| compound | space group | system | functional | remark | top zone-centre optical mode [cm-1] |
|---|---|---|---|---|---|
| As3RbZn4 | P4/mmm | - | LDA | without LO-TO splitting | 233 |
| NiTi2W | P4/mmm | - | PET-OMat-S (machine-learned potential) | without LO-TO splitting | 297 |
| AlBiLiO6Sc | R3 | - | r²SCAN | without LO-TO splitting | 686 |
| SrAg2Te2 | I4/mmm | - | GGA-PBEsol | without LO-TO splitting | 133 |
| MgPt6Ta | P4/mmm | - | SevenNet-0 (machine-learned potential) | without LO-TO splitting | 240 |
| Co6TaV | Cmmm | - | GGA-PBEsol | without LO-TO splitting | 274 |
| HgMgS3Zn | Imm2 | - | PET-OMAD-S (machine-learned potential) | without LO-TO splitting | 359 |
| AuInO2 | R-3m | - | GGA-PBEsol | without LO-TO splitting | 626 |
| Ag3Sc3Se8Ti | R-3m | - | r²SCAN | without LO-TO splitting | 274 |
| Hg4SSe3 | Amm2 | at p = 4 GPa | MACE-MPA-0 (machine-learned potential) | without LO-TO splitting | 255 |
| C6MgN6O6Pb2 | R-3 | lattice fixed to that of Ba2MgN6C6O6 | GGA-PBEsol | without LO-TO splitting | 1507 |
| CdPd8 | I4/mmm | - | GFN1-xTB (tight binding) | without LO-TO splitting | 163 |
| PdAg5 | Cmmm | +2.4% biaxial strain in the (100) plane | HSE06 | without LO-TO splitting | 156 |
| AgAu3Mg2Y2 | I4mm | - | GGA-PBEsol | without LO-TO splitting | 234 |
| PrHo3S6 | P21/m | - | r²SCAN | without LO-TO splitting | 345 |
| NbO4Sr2 | I4/mmm | - | GGA-PBEsol | without LO-TO splitting | 629 |